DFT results

C₁₂H₉ClN₄O₆ in P2₁ was studied in r2SCAN+rVV10, where its conventional cell volume equals 643.2 Å³ and its number of atoms in the cell equals 64.

FeNaK₃Cl₆ in P2₁/m was studied in r2SCAN+U, where its conventional cell volume equals 928.6 Å³ and its number of formula units Z equals 2.

Within r2SCAN+rVV10, Zn₃HgSi₁₂P₃ in P-31m is found to have a conventional cell volume (38 atoms) of 820.8 Å³.

Within GGA-PBEsol, IrSc₃O in R-3c is found to have a conventional cell volume (hexagonal axes, 30 atoms) of 472.0 Å³ and a volume per atom of 15.73 Å³.

Within r2SCAN meta-GGA, Pt₈Cr₂V in Immm is found to have a conventional cell volume of 339.7 Å³ and a number of atoms in the cell of 22.

Sc₂YTe in Cmcm was studied in r2SCAN+rVV10, where its conventional cell volume equals 406.6 Å³ and its number of formula units Z equals 4.

Al₃NiRu₂ in P4/mmm was studied in r2SCAN meta-GGA, where its conventional cell volume equals 76.92 Å³ and its number of formula units Z equals 1.

Within SOGGA11, trizinc divanadate in R-3m is found to have a conventional cell volume (hexagonal axes) of 459.9 Å³ and a number of atoms in the cell of 39.

Within r2SCAN meta-GGA, YIn2IO8 in Cmmm is found to have a conventional cell volume (24 atoms) of 313.7 Å³ and a volume per atom of 13.07 Å³.

Within r2SCAN+U, Co2(PO4)(OH) in Pnnm is found to have a conventional cell volume (Z = 4) of 404.6 Å³.

Within r2SCAN meta-GGA, Pt₂Ti in Immm is found to have a conventional cell volume of 91.50 Å³ and a number of atoms in the cell of 6.

C₁₀H₈O₄ in P-1 was studied in r2SCAN+rVV10, where its conventional cell volume equals 428.1 Å³ and its number of atoms in the cell equals 44.

GaFe₂Mn in I4/mmm was studied in GGA-PBEsol, where its conventional cell volume equals 88.24 Å³, its number of atoms in the cell equals 8 and its volume per atom equals 11.03 Å³.

Mo4GaTe4Se4 in F-43m was studied in GGA-PBEsol, where its conventional cell volume equals 1188 Å³, its number of formula units Z equals 4 and its volume per atom equals 22.85 Å³.

Within GGA-PBEsol, HgAg₂SiSeTe₃ in Cm is found to have a conventional cell volume of 463.9 Å³, a number of formula units Z of 2 and a volume per atom of 29.00 Å³.

Within PET-OMAD-S (machine-learned potential), HgCdSe₂ in R3m is found to have a conventional cell volume (hexagonal axes) of 341.6 Å³, a number of atoms in the cell of 12 and a volume per atom of 28.47 Å³.

Within SevenNet-l3i5 (machine-learned potential), ZnCu₂SiS₂Se₂ in Fmm2 is found to have a conventional cell volume (32 atoms) of 640.7 Å³ and a volume per atom of 20.02 Å³.

Ga3AlSb4 in P-4m2 was studied in GGA-PBEsol, where its conventional cell volume equals 229.4 Å³, its number of formula units Z equals 1 and its volume per atom equals 28.68 Å³.

IrYLu₂ in Pnma was studied in r2SCAN meta-GGA, where its conventional cell volume (Z = 4) equals 405.3 Å³.

Within r2SCAN+rVV10, TiZnSr₂Ba₂Sb₂O₁₂ in R-3 is found to have a conventional cell volume (hexagonal axes, 60 atoms) of 772.8 Å³.

AgInSe2 in P3m1 was studied in PET-OMat-S (machine-learned potential), where its conventional cell volume equals 117.1 Å³ and its number of formula units Z equals 1.

VGeBi in I4mm was studied in SCAN, where its conventional cell volume equals 113.7 Å³ and its number of formula units Z equals 2.

Mo₃CrZrHf in R3m was studied in PET-OMat-S (machine-learned potential), where its conventional cell volume (hexagonal axes, 18 atoms) equals 313.7 Å³.

Ta₂SrBaO₇ in Immm was studied in r2SCAN meta-GGA, where its conventional cell volume (44 atoms) equals 635.4 Å³ and its volume per atom equals 14.44 Å³.